{"formula": "chalcopyrite InAlAs2", "sg": "I-42d", "case": "holes", "xc": "HSE06 + spin-orbit coupling", "Seebeck coefficient at 300 K (doping 1e+18 per cm³) [μV/K]": 467, "Seebeck coefficient at 300 K (doping 1e+19 per cm³) [μV/K]": 274, "Seebeck coefficient at 300 K (doping 1e+20 per cm³) [μV/K]": 116, "Seebeck coefficient at 300 K (doping 1e+21 per cm³) [μV/K]": 45}
{"formula": "orthorhombic SrZnO2 (strontium zincate)", "sg": "#33", "case": "electron transport", "xc": "HSE06 + spin-orbit coupling", "Seebeck coefficient at 300 K (doping 1e+18 per cm³) [μV/K]": -364, "Seebeck coefficient at 300 K (doping 1e+19 per cm³) [μV/K]": -177, "Seebeck coefficient at 300 K (doping 1e+20 per cm³) [μV/K]": -52}
{"formula": "NbO2I", "sg": "Pnma", "case": "electrons", "xc": "r2SCAN + spin-orbit coupling", "remark": "The undoped crystal's own electrons and holes change the coefficient by 10 μV/K or more up to 10¹⁸ per cm³ at 900 K, and the second set's often at heavier doping and lower temperature too. Those values hang on the gap, and on giving electrons and holes the same relaxation time. r2SCAN usually makes a gap too narrow. HSE06 gives these bands a gap of 1.67 eV", "Seebeck coefficient at 300 K (doping 1e+18 per cm³) [μV/K]": -505, "Seebeck coefficient at 300 K (doping 1e+19 per cm³) [μV/K]": -310, "Seebeck coefficient at 300 K (doping 1e+20 per cm³) [μV/K]": -139, "Seebeck coefficient at 300 K (doping 1e+21 per cm³) [μV/K]": -82}
{"formula": "tetragonal NaAuF4 (sodium tetrafluoroaurate(III))", "sg": "#140", "case": "holes", "xc": "r2SCAN + spin-orbit coupling", "Seebeck coefficient at 300 K (doping 1e+18 per cm³) [μV/K]": 762, "Seebeck coefficient at 300 K (doping 1e+19 per cm³) [μV/K]": 564, "Seebeck coefficient at 300 K (doping 1e+20 per cm³) [μV/K]": 368, "Seebeck coefficient at 300 K (doping 1e+21 per cm³) [μV/K]": 189}
{"formula": "monoclinic C12H6N4O2Zn", "sg": "#7", "case": "electron transport", "xc": "r2SCAN + spin-orbit coupling", "remark": "The electrons are so heavy that they may hop rather than move in bands, which the calculation assumes", "Seebeck coefficient at 300 K (doping 1e+18 per cm³) [μV/K]": -710, "Seebeck coefficient at 300 K (doping 1e+19 per cm³) [μV/K]": -512, "Seebeck coefficient at 300 K (doping 1e+20 per cm³) [μV/K]": -312, "Seebeck coefficient at 300 K (doping 1e+21 per cm³) [μV/K]": -106}
{"formula": "α-Mg2V2O7", "sg": "P21/c", "case": "electrons", "xc": "HSE06 + spin-orbit coupling", "remark": "The electrons are so heavy that they may hop rather than move in bands, which the calculation assumes", "Seebeck coefficient at 300 K (doping 1e+18 per cm³) [μV/K]": -808, "Seebeck coefficient at 300 K (doping 1e+19 per cm³) [μV/K]": -610, "Seebeck coefficient at 300 K (doping 1e+20 per cm³) [μV/K]": -411, "Seebeck coefficient at 300 K (doping 1e+21 per cm³) [μV/K]": -215}
{"formula": "TiIrZnAl", "sg": "F-43m", "case": "holes", "xc": "HSE06 + spin-orbit coupling", "Seebeck coefficient at 300 K (doping 1e+18 per cm³) [μV/K]": 577, "Seebeck coefficient at 300 K (doping 1e+19 per cm³) [μV/K]": 380, "Seebeck coefficient at 300 K (doping 1e+20 per cm³) [μV/K]": 198, "Seebeck coefficient at 300 K (doping 1e+21 per cm³) [μV/K]": 88}
{"formula": "orthorhombic Ca3LaP2N", "sg": "#71", "case": "electron transport", "xc": "r2SCAN + spin-orbit coupling", "remark": "The undoped crystal's own electrons and holes change the coefficient by 10 μV/K or more up to 10¹⁸ per cm³ at 900 K, and the second set's often at heavier doping and lower temperature too. Those values hang on the gap, and on giving electrons and holes the same relaxation time. r2SCAN usually makes a gap too narrow. HSE06 gives these bands a gap of 1.41 eV", "Seebeck coefficient at 300 K (doping 1e+18 per cm³) [μV/K]": -392, "Seebeck coefficient at 300 K (doping 1e+19 per cm³) [μV/K]": -204, "Seebeck coefficient at 300 K (doping 1e+20 per cm³) [μV/K]": -67, "Seebeck coefficient at 300 K (doping 1e+21 per cm³) [μV/K]": -28}